First-principles data

KLiUSe3 (space group P21/m) | r²SCAN+rVV10 | volume 28.2 Å³ per atom
Sc3VRu4 (space group P4/mmm) | DFT (r2SCAN) | volume 15.5 Å³ per atom
orthorhombic Ti-Co compound TiCo5 (space group Cmmm, No. 65) | DFT (r2SCAN) | volume 11.4 Å³ per atom
tetragonal cadmium beryllium sulfide (CdBe2S3) (space group I-4m2, No. 119) | PET-OMAD-S (machine-learned potential) | volume 17.2 Å³ per atom
trigonal CdVSbO6 (space group P-31c, No. 163) | DFT (r2SCAN) | volume 12.1 Å³ per atom
SrSn2O3 (space group Pnma) | DFT (r2SCAN) | volume 18.7 Å³ per atom
CaGe1−xSnx (x = 0.5) (space group Cmcm, No. 63), configurationally random alloy | DFT (r2SCAN) | volume 27.5 Å³ per atom
Y2Mg2Fe (space group I4/mmm) | DFT (r2SCAN) | volume 24.2 Å³ per atom
monoclinic Rb5P3O10 (space group C2/c, No. 15) | DFT (r2SCAN) | volume 18.7 Å³ per atom
PbYBiZrO6 (space group P4bm) | r²SCAN+rVV10 | volume 15.0 Å³ per atom
tetragonal lead cadmium sulfide (Pb3Cd2S5) (space group I4/mmm, No. 139) | DFT (PBEsol) | volume 23.5 Å³ per atom
triclinic AlPOTeSe2 (space group P1, No. 1) | SevenNet-l3i5 (machine-learned potential) | volume 27.5 Å³ per atom
InGaUCl6 (space group P-31c) | r²SCAN+U | volume 33.9 Å³ per atom
LaYZn4Ga4 (space group Cmmm) | DFT (PBEsol) | volume 18.3 Å³ per atom
orthorhombic Th5SiS4 (space group Immm, No. 71) | DFT (r2SCAN) | volume 24.3 Å³ per atom
triclinic BaLa2Th(BO3)4 (space group P-1, No. 2) | DFT (r2SCAN) | volume 12.8 Å³ per atom